Simulation summary

At the DFT-PBEsol level, BeAgVO4 (I-4) shows a me* of 1.80 m0. According to r2SCAN+D3(BJ), AcHFI (R3m, #160) has a me* of 0.83 m0. According to DFT-r2SCAN, stannum indium sulfide (R3m, #160) has a me* of 0.17 m0. According to rVV10, digallium pentatelluride (Cmc21, #36) (remark: doubtful) has a me* of 0.33 m0. At the r2SCAN+U level, Mn2P3O10 (P-1) shows a me* of 7.60 m0. At the DFT-r2SCAN level, BeZn4S3Se2 (I-4m2, #119) shows a me* of 0.20 m0. According to r2SCAN+rVV10, KBaAuS2 (P2/c, #13) has a me* of 0.58 m0. According to GFN1-xTB (tight binding), WMoSSe3 (P21/m, #11) (at 1.5 GPa) (remark: doubtful) has a me* of 0.73 m0. According to DFT-r2SCAN, Y2BiPuO8 (Cmmm, #65) has a me* of 11.00 m0. According to r2SCAN+U, TlU2O6 (Imma, #74) has a me* of 24.00 m0. According to DFT-r2SCAN, Ga4Al3P6As (R3m) has a me* of 0.37 m0. At the r2SCAN+rVV10 level, AgHgSI (Pmma, #51) shows a me* of 0.30 m0. At the DFT-HSE06 level, ordered Rb0.5Li0.5I (Cmcm, #63) shows a me* of 0.34 m0. According to mBJ, K2HgPbO4 (P2/m, #10) has a me* of 0.51 m0. At the r2SCAN+U level, KSrMoF6 (P-31c, #163) shows a me* of 0.60 m0. According to DFT-r2SCAN, NaBS4O14 (P21/c, #14) has a me* of 0.82 m0.